First-principles data

crystal & space group & method & result \\
\hline
C15 ScAl$_{2}$ & #227 & GGA-PBEsol & unit cell volume (Z = 8) 426.4 Å³ \\
BrCl$_{4}$Cs$_{2}$IPt & #107 & GGA-PBEsol & unit cell volume (Z = 2) 570.7 Å³ \\
PbCdSn2Te2Se2 & Pmmm & LDA & unit cell volume (Z = 1) 220.4 Å³ \\
Pb2ScO3F & P4/nmm & r²SCAN & unit cell volume 218.2 Å³; number of atoms in the cell 14 \\